## bcc Nb
GGA-PBEsol results
conventional cell volume: 35.10 Å³
number of atoms in the cell: 2

## SnS2 [R-3m]
r2SCAN+D3(BJ) results
unit-cell volume (hexagonal axes, Z = 3): 208.6 Å³
volume per atom: 23.18 Å³

## cubic C1 N3 Sc1 Ti3 [Pm-3m]
r2SCAN meta-GGA results
cell volume V (Z = 1): 80.32 Å³

## (SCl3)(ICl4) [Cm]
r2SCAN+D4 results
volume of the conventional unit cell (18 atoms): 546.7 Å³